Q: What does DFT-r2SCAN give for SrAg2S2 (space group I41/amd)?
A: The ΔE_hull is 5 meV/atom, the crystal binding energy relative to isolated atoms is 3.74 eV atom⁻¹ and the crystal density is 5.11 g cm⁻³.